Calculated properties

- CsC4O3N2H4I (space group P-1, #2): DFT (r2SCAN) absolute value of the nuclear quadrupole coupling constant of iodine 97.4 MHz, frequency of the uppermost I NQR line 28.7 MHz
- CuInTe2 (space group R3m): r2SCAN+rVV10 absolute value of the nuclear quadrupole coupling constant of indium 187 MHz, frequency of the uppermost In NQR line 31.1 MHz
- VK2Br4 (space group Cmmm, #65): r2SCAN+U+rVV10 absolute value of the nuclear quadrupole coupling constant of vanadium 1.44 MHz, frequency of the uppermost V NQR line 0.299 MHz
- Ga5Mn2Nb (space group I4/mmm, #139): DFT (r2SCAN) absolute value of the nuclear quadrupole coupling constant of manganese 41.9 MHz, frequency of the uppermost Mn NQR line 12.6 MHz
- C12H11ClN4O2Pd (space group C2/m, #12): r2SCAN+rVV10 absolute value of the nuclear quadrupole coupling constant of chlorine 3.21 MHz, frequency of the uppermost Cl NQR line 1.62 MHz
- Sr2CuP2O8 (space group C2/m, #12): DFT (r2SCAN) absolute value of the nuclear quadrupole coupling constant of copper 35.2 MHz, frequency of the uppermost Cu NQR line 17.6 MHz, EFG V_zz (P) -2.05 ×10²¹ V/m², asymmetry parameter η of the P EFG tensor 0.95
- Ti10Ge3As3 (space group P-62m): DFT (r2SCAN) absolute value of the nuclear quadrupole coupling constant of arsenic 51.1 MHz, frequency of the uppermost As NQR line 28.1 MHz
- CeRb2I4Br2 (space group C2/m, #12): r2SCAN+rVV10 absolute value of the nuclear quadrupole coupling constant of bromine 52.9 MHz, frequency of the uppermost Br NQR line 28.7 MHz